Compound  Space group  Functional  Result
Ti4ZnInC2 (titanium zinc indium carbide)  P-6m2  HSE06 hybrid DFT  unit-cell volume 114.3 Å³; number of formula units Z 1
Hf-Cu-Sn compound HfCuSn  P63/mmc  HSE06 hybrid DFT  unit cell volume (6 atoms) 110.0 Å³
WNbMoAl  P4mm  r2SCAN meta-GGA  volume of the conventional unit cell (Z = 1) 64.71 Å³; volume per atom 16.18 Å³
V-Co-Ga compound V6CoGa4  P4/mmm  DFT-LDA  unit cell volume 146.5 Å³; number of atoms in the cell 11
Y4Sn2N (yttrium tin nitride)  I4/mmm  optB86b-vdW  unit-cell volume 345.2 Å³; number of atoms in the cell 14; volume per atom 24.65 Å³
Hf-Cr-In-Ga compound Hf3Cr2InGa5  Pmmn  DFT (PBE)  cell volume 373.1 Å³; number of formula units Z 2
Fe-Co-Ni compound Fe6CoNi  P4/mmm  r2SCAN meta-GGA  unit-cell volume 92.01 Å³; number of atoms in the cell 8
C3GeNb3Sn  P3m1  optB86b-vdW  conventional cell volume (Z = 1) 137.2 Å³
Y2NiPtGa4Al8  I4/mmm  r2SCAN meta-GGA  unit cell volume 564.3 Å³; number of atoms in the cell 32
Sb5Sc6Se  C2/m  r2SCAN meta-GGA  volume of the unit cell 590.4 Å³; number of formula units Z 2
S3SeTe2Zn6  P3m1  DFT (PBEsol)  cell volume V 270.0 Å³; number of atoms in the cell 12
BaSrTi2O6 (barium strontium titanium oxide)  P4/mmm  rev-vdW-DF2  unit-cell volume 124.7 Å³; number of atoms in the cell 10